First-principles data

tetragonal La2CoAuN (space group #123) by r2SCAN -> elastic stiffness constant C11 164 GPa, elastic stiffness constant C12 61.7 GPa, elastic stiffness constant C13 57.8 GPa, elastic stiffness constant C33 239 GPa, elastic stiffness constant C44 29.6 GPa, elastic stiffness constant C66 36.0 GPa
dolomite-type BaSn(BO3)2 by r2SCAN -> gravimetric heat capacity at constant volume (298 K) 0.432 J/g·K
trigonal NaNi2S2 (space group #164) by r2SCAN -> heat of formation -0.67 eV atom⁻¹
Lu4Hf3O12 (space group P-1) by r2SCAN -> F_vib including zero-point energy at 50 K 62 meV/atom, F_vib including zero-point energy at 100 K 60 meV/atom, F_vib including zero-point energy at 200 K 50 meV/atom, F_vib including zero-point energy at 298 K 32 meV/atom, F_vib including zero-point energy at 600 K -60 meV/atom, F_vib including zero-point energy at 1000 K -239 meV/atom